First-principles data

Zr2MoB2 in P4/mbm; r²SCAN; elastic constant (C11) 344 GPa; elastic constant (C12) 133 GPa; elastic constant (C13) 121 GPa; elastic constant (C33) 352 GPa; elastic constant (C44) 151 GPa; elastic constant (C66) 129 GPa
UAu2Al in Pnma; r²SCAN; field gradient Vzz (Al) -0.46 ×10²¹ V/m²; quadrupole coupling size (Al) 1.62 MHz; highest NQR line (Al) 0.480 MHz
Rb4Zn3F10 in I4/mmm; r²SCAN; volume 15.0 Å³ per atom
Ca3Pd2Pt in P4/mmm; r²SCAN; nearest neighbours (Ca–Pt) 2.99 Å; nearest neighbours (Ca–Pd) 3.03 Å
amorphous In0.64Sn0.24Ga0.12O1.62; r²SCAN+rVV10 (remark: a learned potential made the glass); Cahill-Pohl minimum thermal conductivity at 300 K 0.91 W/(m K); Cahill-Pohl minimum thermal conductivity at high temperature 1.0 W/(m K); longitudinal speed of sound 5.01 km/s; transverse speed of sound 2.54 km/s
BiMnO3 in P21/c; r²SCAN+U; sizes of spin moments (with spin-orbit coupling, Mn) 3.40 μB
LiPbRhF6 in P-31c; r²SCAN; distance to the next valence band 0.08 eV
ZrPdSi3 in P2/m; r²SCAN; elastic constant (C11) 209 GPa; elastic constant (C12) 91.6 GPa; elastic constant (C13) 118 GPa; elastic constant (C22) 207 GPa; elastic constant (C23) 105 GPa; elastic constant (C33) 262 GPa
Rb2PdBr4Cl2 in I4/mmm; r²SCAN+rVV10; nearest neighbours (Pd–Cl) 2.34 Å; nearest neighbours (Pd–Br) 2.48 Å; nearest neighbours (Rb–Cl) 3.59 Å
Sr2La3Si7 in P-62m; r²SCAN; mean interband ε2 from 800 to 2500 nm 26
NbNi2 in I4/mmm; vdW-DF3-opt1; lowest optical phonon at the zone centre (negative if imaginary) 185.0 cm⁻¹
Cu2ScAlS3Se in P1; HSE06; volume 20.7 Å³ per atom
Na4Pt3 in P6/mmm; r²SCAN; reflectance (450 nm) 43 %; reflectance (550 nm) 46 %; reflectance (633 nm) 51 %; reflectance (650 nm) 52 %
samarium cobaltate perovskite; r²SCAN+U; mean electron effective mass 1.10 electron masses
C14H12F4At2N2 in P2_1/c; rVV10; formation energy -0.30 eV per atom
Cs2TaSI5 in I4mm; r²SCAN+rVV10 shifted to the HSE06 gap; refractive index at 589 nm (across c) 2.56; refractive index at 589 nm (along c) 2.31
Nb(111) on top of PbI2(0001) [4H polytype]; r²SCAN+rVV10 (remark: this method failed a lab check: work of separation); work of separation 0.76 J/m²
potassium hexafluoroiridate(V) (KIrF6) in R-3m, (11-20) face, 7.6 Å film; r²SCAN+rVV10; surface ionization energy 7.40 eV
Ca2Ag5Ga3 in Cmc2_1; r²SCAN; mean Bader basin volume (Ca) 13.9 Å³; mean Bader basin volume (Ag) 22.6 Å³; mean Bader basin volume (Ga) 19.6 Å³
TiCo6Al(3 3 1) slab in Fm-3m; r²SCAN; surface energy 2.52 J/m²
CrB-type NdGa; r²SCAN; mean Bader charge (Nd) 1.31 e; mean Bader charge (Ga) -1.31 e
ordered Ba0.5Ca0.5Ga2O4 in Imm2, H interstitial; r²SCAN with HSE06 band edges (remark: further charges may be stable); transition level above valence band (+1/-1) 4.15 eV; transition level below conduction band (+1/-1) 0.77 eV
germanium(II) sulfide (GeS) in P2_1/m; r²SCAN+rVV10 (remark: doubtful: two programs disagree under rev-vdW-DF2); bulk modulus 28 GPa [experiment: GeS (alpha-SnS type, Pnma): bulk modulus 40.7 GPa]
Cs2GeCl5Br in I4mm, +1.6% uniaxial strain along [110], other dimensions held; PBEsol; calculated smallest direct gap 1.735 eV